{"formula": "Mo₇Ti", "sg": "P4/mmm", "xc": "r2SCAN meta-GGA", "volume of the conventional unit cell (8 atoms) [Å³]": 124.8}
{"formula": "CoSr₃O₄", "sg": "C2/c", "xc": "r2SCAN+U", "volume of the conventional unit cell (32 atoms) [Å³]": 501.1}
{"formula": "Ga2SeS", "sg": "R3m", "xc": "PET-MAD-S 1.6+D3(BJ) (machine-learned potential)", "volume of the conventional unit cell (hexagonal axes) [Å³]": 273.9, "number of formula units Z": 3}
{"formula": "Zn₂VHf", "sg": "P4̄m2", "xc": "r2SCAN meta-GGA", "volume of the conventional unit cell [Å³]": 312.8, "number of formula units Z": 5}
{"formula": "BeB₂O₄", "sg": "Pc", "xc": "HSE06 hybrid DFT", "volume of the conventional unit cell [Å³]": 395.4, "number of atoms in the cell": 56}
{"formula": "Ta6NbC7", "sg": "R-3m", "xc": "MACE-MPA-0 (machine-learned potential)", "volume of the conventional unit cell (hexagonal axes, 42 atoms) [Å³]": 470.8}
{"formula": "HgSrF₃", "sg": "I4/mmm", "xc": "r2SCAN meta-GGA", "volume of the conventional unit cell [Å³]": 366.8, "number of formula units Z": 4}
{"formula": "Pt₂W₂S₃Se₅", "sg": "Pm", "xc": "r2SCAN+rVV10", "volume of the conventional unit cell [Å³]": 246.6, "number of formula units Z": 1}
{"formula": "TlLu2AsSe2", "sg": "P-3m1", "xc": "rev-vdW-DF2", "volume of the conventional unit cell (Z = 1) [Å³]": 155.7}
{"formula": "tetragonal diruthenium trisilicide", "sg": "P4̄c2", "xc": "GGA-PBEsol", "volume of the conventional unit cell [Å³]": 272.5, "number of atoms in the cell": 20, "volume per atom [Å³]": 13.63}
{"formula": "Ca2LuVO6", "sg": "P21/c", "xc": "PBE+U", "volume of the conventional unit cell (Z = 2) [Å³]": 245.4}
{"formula": "Fe₁₇Sm₂C₂", "sg": "C2/m", "xc": "GGA-PBE", "volume of the conventional unit cell (42 atoms) [Å³]": 536.3}
{"formula": "BiTi₂Sc₂Sb", "sg": "I4mm", "xc": "SevenNet-l3i5 (machine-learned potential)", "volume of the conventional unit cell (12 atoms) [Å³]": 260.9}
{"formula": "Hg4SSeTe2", "sg": "I-42m", "xc": "HSE06 hybrid DFT", "volume of the conventional unit cell [Å³]": 503.9, "number of formula units Z": 2, "volume per atom [Å³]": 31.50}
{"formula": "hexagonal perovskite caesium magnesium chloride", "xc": "PBE+D3(BJ)", "volume of the conventional unit cell [Å³]": 286.8, "number of formula units Z": 2}
{"formula": "SnInAg₂", "sg": "P4/mmm", "xc": "GGA-PBEsol", "volume of the conventional unit cell [Å³]": 81.49, "number of atoms in the cell": 4}